DFT results

[PET-OMat-S+D3(BJ) (machine-learned potential)] Hf₂SSe₃ (P3m1, trigonal), -3% biaxial strain in the (0001) plane, other dimensions held: strain energy = 19.53 meV per atom, mean in-plane normal stress in the tension-positive convention = -4.603 GPa
[r2SCAN+rVV10] MgHfSe3 (Cmc21): E_exf per unit area = 15.7 meV/Å², layer exfoliation energy (ΔE_exf) = 40 meV per atom, exfoliation energy E_exf referenced to a more stable stacking sequence = 16.5 meV/Å², monolayer ionization potential = 6.63 eV
[DFT (r2SCAN)] SrCa₂Rh (Cmcm, orthorhombic): root mean square Fermi velocity = 4.35 10⁵ m/s, ωp (E ∥ a) = 2.97 eV, plasma frequency along the b axis = 3.14 eV, unscreened plasma frequency along c = 2.87 eV
[DFT (r2SCAN)] Al2VO5 (C2/c): bulk modulus B = 233 GPa
[DFT (r2SCAN)] SrCu₂Au₃ (P6/mmm, hexagonal): reflectance at a wavelength of 450 nm = 50 %, reflectance at a wavelength of 550 nm = 55 %, reflectance at a wavelength of 633 nm = 69 %, reflectance at a wavelength of 650 nm = 73 %
[r2SCAN0] Sr₂Hf₃O₈ (C2/m, monoclinic): calculated bandgap energy = 7.11 eV
[r2SCAN+rVV10] Cd₂Be₃Se₄S(100) surface (P2₁, monoclinic): surface energy γ = 0.52 J/m2
[DFT (r2SCAN)] Heusler PrAu₂In: imaginary part of the interband dielectric function at 3 eV = 8.5, imaginary part of the interband dielectric function at 5 eV = 6.2
[DFT (r2SCAN)] Mn₂GaAl₃B₂ (Pmmn, orthorhombic): ρ = 4.87 g/cm^3, signed distance to the hull of all other phases (positive above) = 59 meV per atom, cohesive energy Ec = 4.24 eV atom⁻¹, total DOS at the Fermi energy = 0.29 per eV per atom
[r2SCAN+rVV10] RbNa₂Bi (Pmmn, orthorhombic): formation energy = -0.49 eV atom⁻¹
[DFT (r2SCAN)] Ba₃Zn₂In₉ (Immm, orthorhombic): formation energy = -0.42 eV atom⁻¹
[DFT (r2SCAN)] Ti₄VPd₃ (P4/mmm, tetragonal): volume = 15.4 Å3/atom
[hybrid DFT (HSE06)] BaBi₂OF₁₀ (P1̄, triclinic): calculated bandgap energy = 3.08 eV
[DFT (r2SCAN)] Ti₃Ni₂Cu (Cmmm, orthorhombic): net magnetic moment μ = 0.00 μ_B/atom
[DFT (r2SCAN)] TbPdGa (Pnma, orthorhombic): Ga quadrupolar coupling magnitude = 27.8 MHz, max. NQR freq. (Ga) = 13.9 MHz
[hybrid DFT (HSE06)] SrTiN₂, (100) surface slab, about 10 Å thick, with Hf for the outermost Ti: E_vac − E_VBM = 3.41 eV